Calculations on Y2IrGe2 in C2/m with r2SCAN meta-GGA yield a plasma frequency of 2.91 eV, a rms Fermi velocity of 4.17 ×10⁵ m/s, a resistivity times mean free path of 26.2 ×10⁻¹⁶ Ω m², a lowest plasma frequency of 2.40 eV, a highest plasma frequency of 3.59 eV and a resistivity times mean free path along best axis of 19.9 ×10⁻¹⁶ Ω m².
Calculations on TbCu4Ag in F-43m with r2SCAN meta-GGA yield a plasma frequency of 3.37 eV, a rms Fermi velocity of 3.48 ×10⁵ m/s and a resistivity times mean free path of 18.2 ×10⁻¹⁶ Ω m².
Calculations on Ba2MgIr4Si4 in Cmcm with r2SCAN meta-GGA yield a plasma frequency of 2.19 eV, a rms Fermi velocity of 2.87 ×10⁵ m/s, a resistivity times mean free path of 32.5 ×10⁻¹⁶ Ω m², a lowest plasma frequency of 1.00 eV, a highest plasma frequency of 2.62 eV and a resistivity times mean free path along best axis of 23.6 ×10⁻¹⁶ Ω m².
Calculations on Sc3Cu2Zn9 in Immm with r2SCAN meta-GGA yield a plasma frequency of 4.64 eV, a rms Fermi velocity of 5.13 ×10⁵ m/s, a resistivity times mean free path of 12.7 ×10⁻¹⁶ Ω m², a lowest plasma frequency of 4.07 eV, a highest plasma frequency of 4.92 eV and a resistivity times mean free path along best axis of 11.1 ×10⁻¹⁶ Ω m².
Calculations on Mn2ZnAl in P4/mmm with r2SCAN meta-GGA yield a plasma frequency of 2.30 eV, a rms Fermi velocity of 2.21 ×10⁵ m/s, a resistivity times mean free path of 26.3 ×10⁻¹⁶ Ω m², a lowest plasma frequency of 1.95 eV, a highest plasma frequency of 2.86 eV and a resistivity times mean free path along best axis of 20.1 ×10⁻¹⁶ Ω m².
Calculations on Cr3Fe2Si2 in R3m with r2SCAN meta-GGA yield a plasma frequency of 2.31 eV, a rms Fermi velocity of 1.88 ×10⁵ m/s, a resistivity times mean free path of 21.9 ×10⁻¹⁶ Ω m², a lowest plasma frequency of 1.36 eV, a highest plasma frequency of 2.66 eV and a resistivity times mean free path along best axis of 16.2 ×10⁻¹⁶ Ω m².
Calculations on YRhPt4 in Cmmm with r2SCAN meta-GGA yield a plasma frequency of 4.90 eV, a rms Fermi velocity of 5.45 ×10⁵ m/s, a resistivity times mean free path of 12.0 ×10⁻¹⁶ Ω m², a lowest plasma frequency of 4.31 eV, a highest plasma frequency of 5.76 eV and a resistivity times mean free path along best axis of 8.45 ×10⁻¹⁶ Ω m².
With r2SCAN meta-GGA, we obtain for La4RuSn2 in C2/m a plasma frequency of 2.28 eV, a rms Fermi velocity of 3.08 ×10⁵ m/s, a resistivity times mean free path of 31.3 ×10⁻¹⁶ Ω m², a lowest plasma frequency of 2.02 eV, a highest plasma frequency of 2.66 eV and a resistivity times mean free path along best axis of 25.0 ×10⁻¹⁶ Ω m².
With r2SCAN meta-GGA, we obtain for SrPd2Zn2 in I4/mmm a plasma frequency of 4.30 eV, a rms Fermi velocity of 6.37 ×10⁵ m/s, a resistivity times mean free path of 19.2 ×10⁻¹⁶ Ω m², a lowest plasma frequency of 3.53 eV, a highest plasma frequency of 4.64 eV and a resistivity times mean free path along best axis of 17.5 ×10⁻¹⁶ Ω m².
Calculations on Y2Ir3CuGe4 in P-4m2 with r2SCAN meta-GGA yield a plasma frequency of 4.23 eV, a rms Fermi velocity of 5.33 ×10⁵ m/s, a resistivity times mean free path of 15.5 ×10⁻¹⁶ Ω m², a lowest plasma frequency of 2.29 eV, a highest plasma frequency of 4.92 eV and a resistivity times mean free path along best axis of 11.5 ×10⁻¹⁶ Ω m².
With r2SCAN meta-GGA, we obtain for NbCr2Ni9 in P4/mmm a plasma frequency of 3.02 eV, a rms Fermi velocity of 2.77 ×10⁵ m/s, a resistivity times mean free path of 18.5 ×10⁻¹⁶ Ω m², a lowest plasma frequency of 1.97 eV, a highest plasma frequency of 3.42 eV and a resistivity times mean free path along best axis of 14.3 ×10⁻¹⁶ Ω m².
Calculations on BaPt2Sn in Pmmn with r2SCAN meta-GGA yield a plasma frequency of 3.47 eV, a rms Fermi velocity of 5.38 ×10⁵ m/s, a resistivity times mean free path of 25.7 ×10⁻¹⁶ Ω m², a lowest plasma frequency of 1.28 eV, a highest plasma frequency of 4.37 eV and a resistivity times mean free path along best axis of 17.1 ×10⁻¹⁶ Ω m².
With r2SCAN meta-GGA, we obtain for Pd2AgBi in Fm-3m a plasma frequency of 5.92 eV, a rms Fermi velocity of 8.43 ×10⁵ m/s and a resistivity times mean free path of 11.9 ×10⁻¹⁶ Ω m².
Calculations on Sr3Pd4Sb4 in Immm with r2SCAN+rVV10 yield a plasma frequency of 3.35 eV, a rms Fermi velocity of 5.11 ×10⁵ m/s, a resistivity times mean free path of 23.6 ×10⁻¹⁶ Ω m², a lowest plasma frequency of 2.30 eV, a highest plasma frequency of 4.02 eV and a resistivity times mean free path along best axis of 18.0 ×10⁻¹⁶ Ω m².
With r2SCAN meta-GGA, we obtain for Zr6Cu16Al7 in Fm-3m a plasma frequency of 2.07 eV, a rms Fermi velocity of 2.43 ×10⁵ m/s and a resistivity times mean free path of 30.6 ×10⁻¹⁶ Ω m².
With r2SCAN meta-GGA, we obtain for CoNiSb6 in C2/m a plasma frequency of 2.29 eV, a rms Fermi velocity of 3.49 ×10⁵ m/s, a resistivity times mean free path of 34.2 ×10⁻¹⁶ Ω m², a lowest plasma frequency of 2.12 eV, a highest plasma frequency of 2.38 eV and a resistivity times mean free path along best axis of 31.8 ×10⁻¹⁶ Ω m².
Calculations on Y2Pd3Pt3 in Pmmm with r2SCAN meta-GGA yield a plasma frequency of 4.76 eV, a rms Fermi velocity of 5.19 ×10⁵ m/s, a resistivity times mean free path of 12.9 ×10⁻¹⁶ Ω m², a lowest plasma frequency of 4.42 eV, a highest plasma frequency of 4.99 eV and a resistivity times mean free path along best axis of 11.2 ×10⁻¹⁶ Ω m².
Calculations on Pd7SnAs2 in I4/mmm with r2SCAN meta-GGA yield a plasma frequency of 4.08 eV, a rms Fermi velocity of 4.21 ×10⁵ m/s, a resistivity times mean free path of 14.7 ×10⁻¹⁶ Ω m², a lowest plasma frequency of 3.56 eV, a highest plasma frequency of 4.31 eV and a resistivity times mean free path along best axis of 12.4 ×10⁻¹⁶ Ω m².
With r2SCAN meta-GGA, we obtain for MoIr5 in Cmmm a plasma frequency of 6.03 eV, a rms Fermi velocity of 5.49 ×10⁵ m/s, a resistivity times mean free path of 8.15 ×10⁻¹⁶ Ω m², a lowest plasma frequency of 4.85 eV, a highest plasma frequency of 6.99 eV and a resistivity times mean free path along best axis of 6.41 ×10⁻¹⁶ Ω m².
With r2SCAN meta-GGA, we obtain for BaSrPd4Si2 in P-6m2 a plasma frequency of 5.82 eV, a rms Fermi velocity of 7.48 ×10⁵ m/s, a resistivity times mean free path of 11.8 ×10⁻¹⁶ Ω m², a lowest plasma frequency of 0.93 eV, a highest plasma frequency of 7.10 eV and a resistivity times mean free path along best axis of 8.03 ×10⁻¹⁶ Ω m².
Calculations on SrLa2Ge6 in P6/mmm with r2SCAN meta-GGA yield a plasma frequency of 4.60 eV, a rms Fermi velocity of 6.25 ×10⁵ m/s, a resistivity times mean free path of 15.1 ×10⁻¹⁶ Ω m², a lowest plasma frequency of 4.03 eV, a highest plasma frequency of 4.86 eV and a resistivity times mean free path along best axis of 14.0 ×10⁻¹⁶ Ω m².
With r2SCAN meta-GGA, we obtain for MnPd3 in Fm-3m a plasma frequency of 2.76 eV, a rms Fermi velocity of 3.98 ×10⁵ m/s and a resistivity times mean free path of 29.9 ×10⁻¹⁶ Ω m².
Calculations on CuInGa2 in Cmcm with r2SCAN meta-GGA yield a plasma frequency of 8.13 eV, a rms Fermi velocity of 11.2 ×10⁵ m/s, a resistivity times mean free path of 8.94 ×10⁻¹⁶ Ω m², a lowest plasma frequency of 7.42 eV, a highest plasma frequency of 8.80 eV and a resistivity times mean free path along best axis of 7.85 ×10⁻¹⁶ Ω m².
Calculations on In3Sn3Bi in P-1 with r2SCAN meta-GGA yield a plasma frequency of 6.09 eV, a rms Fermi velocity of 9.22 ×10⁵ m/s, a resistivity times mean free path of 13.1 ×10⁻¹⁶ Ω m², a lowest plasma frequency of 5.26 eV, a highest plasma frequency of 6.80 eV and a resistivity times mean free path along best axis of 10.3 ×10⁻¹⁶ Ω m².
Calculations on Ag3Ga2Al2 in C2/m with r2SCAN meta-GGA yield a plasma frequency of 5.92 eV, a rms Fermi velocity of 10.8 ×10⁵ m/s, a resistivity times mean free path of 15.9 ×10⁻¹⁶ Ω m², a lowest plasma frequency of 5.19 eV, a highest plasma frequency of 6.80 eV and a resistivity times mean free path along best axis of 12.7 ×10⁻¹⁶ Ω m².
Calculations on MnNiPd14 in P4/mmm with r2SCAN meta-GGA yield a plasma frequency of 4.97 eV, a rms Fermi velocity of 3.71 ×10⁵ m/s, a resistivity times mean free path of 9.59 ×10⁻¹⁶ Ω m², a lowest plasma frequency of 4.60 eV, a highest plasma frequency of 5.15 eV and a resistivity times mean free path along best axis of 8.97 ×10⁻¹⁶ Ω m².
With r2SCAN meta-GGA, we obtain for ordered Mg0.5Zn0.5Pt in P4/mmm a plasma frequency of 7.21 eV, a rms Fermi velocity of 11.5 ×10⁵ m/s, a resistivity times mean free path of 11.6 ×10⁻¹⁶ Ω m², a lowest plasma frequency of 6.87 eV, a highest plasma frequency of 7.86 eV and a resistivity times mean free path along best axis of 9.77 ×10⁻¹⁶ Ω m².
With r2SCAN meta-GGA, we obtain for Sr11Ca in P4/mmm a plasma frequency of 2.95 eV, a rms Fermi velocity of 5.27 ×10⁵ m/s, a resistivity times mean free path of 31.1 ×10⁻¹⁶ Ω m², a lowest plasma frequency of 2.76 eV, a highest plasma frequency of 3.04 eV and a resistivity times mean free path along best axis of 29.3 ×10⁻¹⁶ Ω m².
Calculations on LaPtGa2Al in Imm2 with r2SCAN meta-GGA yield a plasma frequency of 4.57 eV, a rms Fermi velocity of 5.92 ×10⁵ m/s, a resistivity times mean free path of 14.8 ×10⁻¹⁶ Ω m², a lowest plasma frequency of 3.94 eV, a highest plasma frequency of 4.88 eV and a resistivity times mean free path along best axis of 13.2 ×10⁻¹⁶ Ω m².
With r2SCAN meta-GGA, we obtain for BaCuAl in Pnma a plasma frequency of 1.73 eV, a rms Fermi velocity of 3.82 ×10⁵ m/s, a resistivity times mean free path of 73.5 ×10⁻¹⁶ Ω m², a lowest plasma frequency of 1.61 eV, a highest plasma frequency of 1.81 eV and a resistivity times mean free path along best axis of 69.3 ×10⁻¹⁶ Ω m².
With r2SCAN meta-GGA, we obtain for FeNi4Pt4 in I4/mmm a plasma frequency of 5.80 eV, a rms Fermi velocity of 5.58 ×10⁵ m/s, a resistivity times mean free path of 9.57 ×10⁻¹⁶ Ω m², a lowest plasma frequency of 5.67 eV, a highest plasma frequency of 5.86 eV and a resistivity times mean free path along best axis of 9.57 ×10⁻¹⁶ Ω m².
With r2SCAN meta-GGA, we obtain for Mg2Pt2Ga in C2/c a plasma frequency of 3.97 eV, a rms Fermi velocity of 6.94 ×10⁵ m/s, a resistivity times mean free path of 24.3 ×10⁻¹⁶ Ω m², a lowest plasma frequency of 3.06 eV, a highest plasma frequency of 5.35 eV and a resistivity times mean free path along best axis of 14.9 ×10⁻¹⁶ Ω m².